Calculated properties

BeCd$_{3}$Se$_{4}$ in P-43m, cubic, indium incorporated on the cadmium sublattice (In$_\text{Cd}$) by r2SCAN+rVV10 with HSE06 band edges -> (+/0) thermodynamic transition level above the valence band edge 2.10 eV, (+/0) thermodynamic transition level below the conduction band edge 0.02 eV
monoclinic zirconium dioxide, nitrogen incorporated on the oxygen sublattice complexed with germanium incorporated on the zirconium sublattice (N$_\text{O}$–Ge$_\text{Zr}$) by PBE0 -> (4+/3+) thermodynamic transition level above the valence band edge 1.42 eV, (3+/+) thermodynamic transition level above the valence band edge 2.49 eV, (+/-) thermodynamic transition level above the valence band edge 2.57 eV, (-/3-) thermodynamic transition level above the valence band edge 4.60 eV
takedaite (calcium orthoborate), interstitial hydrogen atom (H$_\text{i}$) by DD-RSH-CAM -> (+/-) thermodynamic transition level above the valence band edge 5.30 eV, (+/-) thermodynamic transition level below the conduction band edge 3.50 eV
LiAlGe in F-43m, Li vacancy by r2SCAN with HSE06 band edges -> (0/-) thermodynamic transition level above the valence band edge 0.02 eV, (0/-) thermodynamic transition level below the conduction band edge 0.40 eV
HZO in Pc, monoclinic, titanium incorporated on the hafnium sublattice complexed with magnesium incorporated on the hafnium sublattice (Ti$_\text{Hf}$–Mg$_\text{Hf}$), an ordered alloy by r2SCAN meta-GGA (remark: the host may rearrange around Mg_Hf–Ti_Hf(+1)) -> (+/0) thermodynamic transition level above the valence band edge 0.14 eV
Ba$_{4}$N$_{4}$Ti in P-1, triclinic, nitrogen vacancy (V$_\text{N}$), site 2i at 0.08 0.64 0.14 by r2SCAN with HSE06 band edges (remark: further charges may be stable) -> (2+/+) thermodynamic transition level above the valence band edge 0.70 eV, (2+/+) thermodynamic transition level below the conduction band edge 0.97 eV, (+/0) thermodynamic transition level below the conduction band edge 0.02 eV
monoclinic hafnia, tin incorporated on the hafnium sublattice complexed with carbon incorporated on the oxygen sublattice (Sn$_\text{Hf}$–C$_\text{O}$) by PBE0 (remark: the host may rearrange around C_O–Sn_Hf(+6); C_O–Sn_Hf(+6) may not be converged) -> (6+/4+) thermodynamic transition level above the valence band edge 1.87 eV
As$_{2}$LaO$_{2}$YZn$_{2}$ in P4mm, tetragonal, lithium incorporated on the zinc sublattice (Li$_\text{Zn}$) by r2SCAN with HSE06 band edges -> (0/-) thermodynamic transition level above the valence band edge 0.01 eV, (0/-) thermodynamic transition level below the conduction band edge 1.56 eV
Cd4SeS3 in R3m, F on Se's site by r2SCAN+rVV10 with HSE06 band edges -> (+/-) thermodynamic transition level above the valence band edge 1.58 eV, (+/-) thermodynamic transition level below the conduction band edge 0.13 eV
tungsten oxytetrafluoride in I4, tetragonal, tantalum incorporated on the tungsten sublattice (Ta$_\text{W}$) by r2SCAN+rVV10 with HSE06 band edges (remark: further charges may be stable) -> (0/-) thermodynamic transition level above the valence band edge 2.60 eV, (0/-) thermodynamic transition level below the conduction band edge 3.68 eV
zircon-type hafnium silicate, titanium incorporated on the hafnium sublattice complexed with lanthanum incorporated on the hafnium sublattice (Ti$_\text{Hf}$–La$_\text{Hf}$) by HSE06 hybrid DFT -> (2+/+) thermodynamic transition level above the valence band edge 0.11 eV, (2+/+) thermodynamic transition level below the conduction band edge 7.14 eV, (+/0) thermodynamic transition level above the valence band edge 0.29 eV, (+/0) thermodynamic transition level below the conduction band edge 6.95 eV, (0/-) thermodynamic transition level above the valence band edge 0.93 eV, (0/-) thermodynamic transition level below the conduction band edge 6.31 eV
tetragonal SrTiO3 in I4/mcm, F on O's site, site 8h at 0.23 0.73 0 by r2SCAN with HSE06 band edges (remark: further charges may be stable; By its imaginary polar vibration the perfect crystal would distort at 0 K, and these numbers are for the undistorted form) -> (+/0) thermodynamic transition level above the valence band edge 3.38 eV, (+/0) thermodynamic transition level below the conduction band edge 0.00 eV